{"formula": "monoclinic lithium vanadium nitride (LiV₄N₅)", "sg": "C2/m, monoclinic", "xc": "PBEsol", "net magnetic moment μ [μ_B/atom]": 0.00}
{"formula": "trigonal Cs₃O₆Te₂Tl", "sg": "P3̄, trigonal", "xc": "HSE06", "net magnetic moment μ [μ_B/atom]": 0.00}
{"formula": "EuSn3I8", "sg": "R-3m", "xc": "r2SCAN+rVV10", "remark": "the magnetic order is undecided", "net magnetic moment μ [μ_B/atom]": 0.58}
{"formula": "trigonal intermetallic Na₃Y₂Th", "sg": "P3̄m1, trigonal", "xc": "r2SCAN", "net magnetic moment μ [μ_B/atom]": 0.00}